Calculated properties

Formula; Symmetry; Case; Method; Remark; Work function φ [eV]
FePdSb4; P21/c; (010) surface, 12.7 Å film; PBEsol; doubtful: the cells may differ in a second way, such as a distortion that only some of them made, so their differences needn't come from the stated change; 4.29